r²SCAN0 gives SrSn₂Se₄ in Fdd2 (on the r2SCAN+rVV10 structure) (remark: it relaxed far from the starting structure) a computed least direct gap of 2.70 eV. HSE gives BeCdGe₂P₄ in I4̄ a computed least direct gap of 2.01 eV and a computed band gap with spin-orbit coupling of 1.69 eV.